Task: estimate the r²SCAN+U+rVV10 result for Cs2MnBr2Cl4 in I4/mmm.
Answer: me* (∥ ab) 6.2 mₑ and electron effective mass along [001] 1.6 mₑ

Q: What does r²SCAN give for Ti3Sr2BaO9 in No. 164 (+1.6% [11-20] uniaxial strain)?
A: The E(ε) − E(0) is 2.723 meV/atom and the axial stress under uniaxial loading (tensile positive) is 4.673 GPa.

Q: What does r²SCAN+U give for CoZn3YBaO7 in No. 36?
A: The electron band mass is 11.00 mₑ.

Q: What does r²SCAN give for orthorhombic CuSrO2 (+1.2% shear, axes [010] and [001])?
A: The softest optical mode frequency at q = 0 (negative if unstable) is 83.62 cm-1.